ZrHf₂SiO₈ (P2, #3) was studied in DFT (PBE), where its volume of the unit cell equals 153.7 Å³ and its number of formula units Z equals 1.
Within r²SCAN0, HfIn₂MgO₆ (R3̄, #148) is found to have a volume of the unit cell (hexagonal axes) of 364.5 Å³, a number of formula units Z of 3 and a volume per atom of 12.15 Å³.
LiAlCl₄ (lithium tetrachloroaluminate) (P2/c, #13) was studied in r²SCAN+rVV10, where its volume of the unit cell equals 236.5 Å³ and its number of formula units Z equals 2.
TiHfSi₂ (Cmmm, #65) was studied in PET-OMAD-S (machine-learned potential), where its volume of the unit cell equals 126.0 Å³ and its number of formula units Z equals 2.
PtAgCuZn (Pmm2) was studied in DFT (PBEsol), where its volume of the unit cell (4 atoms) equals 56.65 Å³.
Within DFT (PBE), MgFeTi2O6 (R3) is found to have a volume of the unit cell (hexagonal axes) of 316.5 Å³ and a number of formula units Z of 3.
Within r²SCAN+U, Bi₂SrO₄ (R3̄m, #166) is found to have a volume of the unit cell (hexagonal axes) of 412.6 Å³ and a number of atoms in the cell of 21.
Within r²SCAN+rVV10, Ga₆La₄BrF (R3m, #160) is found to have a volume of the unit cell (hexagonal axes, Z = 3) of 866.2 Å³.
Within vdW-DF3-opt2, Na4Bi3 (I4/mmm) is found to have a volume of the unit cell of 410.1 Å³ and a number of atoms in the cell of 14.
H₂GaBr₅ (P1, #1) was studied in rVV10, where its volume of the unit cell equals 212.9 Å³, its number of atoms in the cell equals 8 and its volume per atom equals 26.62 Å³.
Within SG4, NaIrTe2 (P-3m1) is found to have a volume of the unit cell of 99.00 Å³ and a number of atoms in the cell of 4.
PbC₂NH₈I₂Br (P1, #1) was studied in DFT (r2SCAN), where its volume of the unit cell equals 268.1 Å³ and its number of atoms in the cell equals 15.